First-principles data

Cu2ZnO4 in No. 141; SevenNet-0 (machine-learned potential); unit cell volume: 326.6 Å³; number of formula units Z: 4
MgHgZn2S4 in Pm; PET-OMAD-S (machine-learned potential); conventional cell volume: 171.4 Å³; number of atoms in the cell: 8
Mg8In in No. 139; r²SCAN; cell volume V: 404.8 Å³; number of formula units Z: 2; volume per atom: 22.49 Å³
ordered Mg2In2.5Ga0.5 in No. 2; PET-OMat-S (machine-learned potential); volume of the unit cell (10 atoms): 234.6 Å³
Cs2Mg2SnTe4 in No. 12; HSE06; cell volume V (Z = 2): 695.0 Å³
KInTe2 in No. 122; r2SCAN+rVV10; unit cell volume (16 atoms): 622.7 Å³
SnSi5C6 in No. 157; GGA-PBE; volume of the unit cell: 135.9 Å³; number of formula units Z: 1
Au8Zn2Al in C2/m; HISS; unit cell volume: 365.0 Å³; number of formula units Z: 2